Calculated properties

According to r2SCAN, SnMgLi2Cl6 (R3) has a distance to the convex hull of 45 meV per atom, a cohesive energy per atom of 3.37 eV/atom, a density of 2.74 g/cc and a formation energy with SOC of -1.775 eV/atom.

At the r²SCAN+rVV10 level, Tl3CaIn3I8 (R-3m) shows a distance to the convex hull of 49 meV per atom, a cohesive energy per atom of 2.75 eV/atom, a density of 5.12 g/cc and a formation energy with SOC of -0.780 eV/atom.

According to r²SCAN+rVV10, AgLaBaTe2Se (Cmcm) has a distance to the convex hull of 0.0 meV per atom, a cohesive energy per atom of 4.56 eV/atom, a density of 6.24 g/cc and a formation energy with SOC of -1.667 eV/atom.

According to r²SCAN+rVV10, Ge2SiAs3 (C2/m) has a distance to the convex hull of 4 meV per atom, a cohesive energy per atom of 3.76 eV/atom and a density of 4.71 g/cc.

At the r²SCAN+rVV10 level, CsAgI2 (I4/mcm) shows a distance to the convex hull of 6 meV per atom, a cohesive energy per atom of 2.75 eV/atom, a density of 5.33 g/cc and a formation energy with SOC of -1.022 eV/atom.

According to r2SCAN, NaAmC2O6 (Pmc2_1) has a distance to the convex hull of 0.0 meV per atom, a cohesive energy per atom of 5.70 eV/atom, a density of 5.56 g/cc and a formation energy with SOC of -2.152 eV/atom.

According to r²SCAN+rVV10, C15H15IN2O4 (Cc) has a distance to the convex hull of 256 meV per atom, a cohesive energy per atom of 4.89 eV/atom, a density of 1.80 g/cc and a formation energy with SOC of -0.212 eV/atom.

At the r²SCAN+U level, HfCoSr4O8 (Cmmm) shows a distance to the convex hull of 5 meV per atom, a density of 6.19 g/cc and a formation energy with SOC of -2.906 eV/atom.